* monoclinic Os2CrFeSb6As2 (space group Cm, no. 8): GGA-PBE (remark: doubtful) unit cell volume (Z = 2) 507.1 Å³
* triclinic C12H9Cl2N3O4 (space group P-1, no. 2): r²SCAN+rVV10 unit cell volume 625.2 Å³, number of formula units Z 2
* Ga4N3As (space group P3m1): r²SCAN unit cell volume (Z = 1) 110.3 Å³
* PbSc2B2S7 (space group R32): r²SCAN unit cell volume (hexagonal axes, 36 atoms) 1075 Å³
* tetragonal CeCo2Si2 (space group I4/mmm, no. 139): PET-OMat-S (machine-learned potential) unit cell volume (10 atoms) 151.8 Å³
* MgZn3O4 (space group Pm-3m): SevenNet-l3i5 (machine-learned potential) unit cell volume 80.68 Å³, number of atoms in the cell 8, volume per atom 10.08 Å³
* trigonal Au2ZrP2 (space group P-3m1, no. 164): PET-OMat-S (machine-learned potential) unit cell volume 92.95 Å³, number of atoms in the cell 5
* trigonal SrPbV2O8 (space group P-3, no. 147): PET-MAD-S 1.6+D3(BJ) (machine-learned potential) unit cell volume (Z = 1) 180.7 Å³
* CsMgBr3 (space group P63/mmc): r²SCAN+rVV10 unit cell volume 318.3 Å³, number of atoms in the cell 10
* Ba2SeTe (space group Pmmn): HSE unit cell volume 320.6 Å³, number of atoms in the cell 8
* CuAu-ordered GaSb0.5As0.5: r²SCAN+rVV10 unit cell volume (4 atoms) 101.7 Å³
* cubic V2InO4 (space group Fd-3m, no. 227): LDA (remark: not the ground state) unit cell volume (56 atoms) 629.2 Å³
* trigonal Nd12Al3Zr2N12 (space group P-3m1, no. 164): r²SCAN unit cell volume (58 atoms) 1005 Å³
* Fe4Si3Ge5 (space group C2): HSE unit cell volume (24 atoms) 369.6 Å³
* LaSH (space group P-6m2): r²SCAN unit cell volume 55.02 Å³, number of formula units Z 1
* Be2SnPbPAs3 (space group P1): MACE-MPA-0 (machine-learned potential) unit cell volume 179.5 Å³, number of formula units Z 1
* cubic tantalum metal (space group Im-3m, no. 229): r²SCAN unit cell volume 36.20 Å³, number of atoms in the cell 2
* tetragonal Sn4GeTe5 (space group I4, no. 79): PET-OMat-S (machine-learned potential) unit cell volume 642.6 Å³, number of formula units Z 2
* rhombohedral BaSr2La4O9 (space group R3, no. 146): HSE unit cell volume (hexagonal axes, Z = 3) 903.8 Å³
* monoclinic Sr2Mg(AsO4)2 (space group P2_1/c, no. 14): r²SCAN unit cell volume 748.8 Å³, number of formula units Z 4
* rhombohedral Li4CaSb2 (space group R-3m, no. 166): r²SCAN unit cell volume (hexagonal axes, 21 atoms) 459.4 Å³
* triclinic C2F6O3 (space group P-1, no. 2): HSE06+D3(BJ) unit cell volume 299.3 Å³, number of atoms in the cell 22
* trigonal NbW3S2Se6 (space group P3m1, no. 156): LDA unit cell volume (12 atoms) 230.9 Å³, volume per atom 19.24 Å³
* tetragonal ordered Ca0.5Sr0.5TiO3 (space group P4/mmm, no. 123): GGA-PBEsol unit cell volume 115.9 Å³, number of atoms in the cell 10, volume per atom 11.59 Å³